Simulation summary

| formula | symmetry | method | result |
|---|---|---|---|
| orthorhombic FeGeOTe | P212121 | r2SCAN | field gradient Vzz (O) -6.28 ×10²¹ V/m²; field gradient's asymmetry (O) 0.98; quadrupole coupling size (O) 3.89 MHz; highest NQR line (O) 1.03 MHz; field gradient Vzz (Te) 24.1 ×10²¹ V/m²; field gradient's asymmetry (Te) 0.36 |
| trigonal YSc3C2Te2 | P3m1 | r2SCAN | field gradient Vzz (Y) 1.76 ×10²¹ V/m²; field gradient's asymmetry (Y) 0.00 |
| monoclinic Ba2SrTcO6 | P21/c | r2SCAN | field gradient Vzz (Ba) -4.61 ×10²¹ V/m²; field gradient's asymmetry (Ba) 0.53; quadrupole coupling size (Ba) 26.3 MHz; highest NQR line (Ba) 13.8 MHz; field gradient Vzz (Sr) -2.70 ×10²¹ V/m²; field gradient's asymmetry (Sr) 0.40 |
| orthorhombic Y3RuZn | Fmmm | r2SCAN | field gradient Vzz (Ru) -12.1 ×10²¹ V/m²; field gradient's asymmetry (Ru) 0.35; quadrupole coupling size (Ru) 134 MHz; highest NQR line (Ru) 39.3 MHz; field gradient Vzz (Zn) -0.29 ×10²¹ V/m²; field gradient's asymmetry (Zn) 0.89 |
| rhombohedral La12ScCo7 | R-3 | r2SCAN | field gradient Vzz (Sc) 3.77 ×10²¹ V/m²; field gradient's asymmetry (Sc) 0.00; quadrupole coupling size (Sc) 20.1 MHz; highest NQR line (Sc) 4.30 MHz |
| tetragonal Zr2TiSi2 | P4/mbm | r2SCAN | field gradient Vzz (Zr) 0.91 ×10²¹ V/m²; field gradient's asymmetry (Zr) 0.20; quadrupole coupling size (Zr) 3.85 MHz; highest NQR line (Zr) 1.15 MHz; field gradient Vzz (Ti) 0.41 ×10²¹ V/m²; field gradient's asymmetry (Ti) 0.00 |
| LaYAu4 | P4/mmm | r2SCAN | field gradient Vzz (La) -3.60 ×10²¹ V/m²; field gradient's asymmetry (La) 0.00; quadrupole coupling size (La) 17.9 MHz; highest NQR line (La) 3.84 MHz; field gradient Vzz (Y) -1.39 ×10²¹ V/m²; field gradient's asymmetry (Y) 0.00 |
| RbCuPdSe5 | P21/m | r2SCAN | field gradient Vzz (Rb) -1.63 ×10²¹ V/m²; field gradient's asymmetry (Rb) 0.82; quadrupole coupling size (Rb) 5.26 MHz; highest NQR line (Rb) 2.91 MHz; field gradient Vzz (Cu) 3.31 ×10²¹ V/m²; field gradient's asymmetry (Cu) 0.06 |
| monoclinic Ca6Ag2S | P21/c | r2SCAN | field gradient Vzz (Ag) 3.82 ×10²¹ V/m²; field gradient's asymmetry (Ag) 0.65; field gradient Vzz (S) 0.89 ×10²¹ V/m²; field gradient's asymmetry (S) 0.72; quadrupole coupling size (S) 1.49 MHz; highest NQR line (S) 0.804 MHz |
| orthorhombic MgAg3ZnAl | Cmcm | r2SCAN | field gradient Vzz (Mg) 0.22 ×10²¹ V/m²; field gradient's asymmetry (Mg) 0.18; quadrupole coupling size (Mg) 1.06 MHz; highest NQR line (Mg) 0.316 MHz; field gradient Vzz (Zn) -0.76 ×10²¹ V/m²; field gradient's asymmetry (Zn) 0.47 |
| tetragonal AcBi2O4Br | P4/mmm | r2SCAN | field gradient Vzz (O) 8.58 ×10²¹ V/m²; field gradient's asymmetry (O) 0.84; quadrupole coupling size (O) 5.31 MHz; highest NQR line (O) 1.44 MHz; field gradient Vzz (Br) -1.02 ×10²¹ V/m²; field gradient's asymmetry (Br) 0.00 |
| orthorhombic CsAgHgS2 | Cmme | r²SCAN+rVV10 | field gradient Vzz (S) 3.28 ×10²¹ V/m²; field gradient's asymmetry (S) 0.42; quadrupole coupling size (S) 5.51 MHz; highest NQR line (S) 2.84 MHz |
| monoclinic La2YScSe6 | P21/c | r²SCAN+rVV10 | field gradient Vzz (La) -9.66 ×10²¹ V/m²; field gradient's asymmetry (La) 0.33; quadrupole coupling size (La) 48.1 MHz; highest NQR line (La) 10.2 MHz; field gradient Vzz (Y) 2.63 ×10²¹ V/m²; field gradient's asymmetry (Y) 0.55 |
| orthorhombic LaPdZn2Si | Imm2 | r2SCAN | field gradient Vzz (La) -4.14 ×10²¹ V/m²; field gradient's asymmetry (La) 0.80; quadrupole coupling size (La) 20.6 MHz; highest NQR line (La) 4.12 MHz; field gradient Vzz (Pd) -4.89 ×10²¹ V/m²; field gradient's asymmetry (Pd) 0.48 |
| RaLaCuO2(BO3) | P4bm | r²SCAN+U | field gradient Vzz (Ra) 18.0 ×10²¹ V/m²; field gradient's asymmetry (Ra) 0.00; field gradient Vzz (La) 1.69 ×10²¹ V/m²; field gradient's asymmetry (La) 0.00; quadrupole coupling size (La) 8.43 MHz; highest NQR line (La) 1.81 MHz |
| W2RhPt2 | C2/m | r2SCAN | field gradient Vzz (W) 8.48 ×10²¹ V/m²; field gradient Vzz (Rh) 1.04 ×10²¹ V/m²; field gradient's asymmetry (Rh) 0.59 |
| orthorhombic Y3Mg2RhIr2In | Amm2 | r2SCAN | field gradient Vzz (Mg) -0.74 ×10²¹ V/m²; field gradient's asymmetry (Mg) 0.02; quadrupole coupling size (Mg) 3.55 MHz; highest NQR line (Mg) 1.06 MHz; field gradient Vzz (Rh) -3.77 ×10²¹ V/m² |
| monoclinic LiTl2YbCl6 | P21/c | r²SCAN+rVV10 | field gradient Vzz (Li) 0.008 ×10²¹ V/m²; field gradient's asymmetry (Li) 0.46; quadrupole coupling size (Li) 0.0078 MHz; highest NQR line (Li) 0.0041 MHz; field gradient Vzz (Tl) 4.01 ×10²¹ V/m²; field gradient's asymmetry (Tl) 0.63 |
| rhombohedral Na3Ag3HgCl8 | R-3m | r2SCAN | field gradient Vzz (Na) 0.121 ×10²¹ V/m²; field gradient's asymmetry (Na) 0.87; quadrupole coupling size (Na) 0.303 MHz; highest NQR line (Na) 0.170 MHz; field gradient Vzz (Ag) -0.60 ×10²¹ V/m²; field gradient's asymmetry (Ag) 0.39 |
| Ca2SnVO6 | P21/c | r²SCAN+U | field gradient Vzz (Ca) -2.46 ×10²¹ V/m²; field gradient's asymmetry (Ca) 0.27; quadrupole coupling size (Ca) 2.43 MHz; highest NQR line (Ca) 0.517 MHz; field gradient Vzz (Sn) 8.16 ×10²¹ V/m²; field gradient's asymmetry (Sn) 0.33 |
| tetragonal BaMgBiSb | I4/mmm | r²SCAN+rVV10 | field gradient Vzz (Sb) 2.05 ×10²¹ V/m²; field gradient's asymmetry (Sb) 0.00; quadrupole coupling size (Sb) 27.0 MHz; highest NQR line (Sb) 8.09 MHz |
| C16H16BrNO | P21 | r²SCAN+rVV10 | field gradient Vzz (O) -14.9 ×10²¹ V/m²; field gradient's asymmetry (O) 0.28; quadrupole coupling size (O) 9.24 MHz; highest NQR line (O) 2.73 MHz; field gradient Vzz (N) -6.52 ×10²¹ V/m²; field gradient's asymmetry (N) 0.41 |
| tetragonal Ta2RuPd | P4/mmm | r2SCAN | field gradient Vzz (Ta) 3.89 ×10²¹ V/m²; field gradient's asymmetry (Ta) 0.00; quadrupole coupling size (Ta) 298 MHz; highest NQR line (Ta) 63.8 MHz; field gradient Vzz (Ru) 5.14 ×10²¹ V/m²; field gradient's asymmetry (Ru) 0.00 |
| monoclinic Ca2Au2Ga | C2/m | r2SCAN | field gradient Vzz (Ga) 6.40 ×10²¹ V/m²; field gradient's asymmetry (Ga) 0.24; quadrupole coupling size (Ga) 26.5 MHz; highest NQR line (Ga) 13.4 MHz |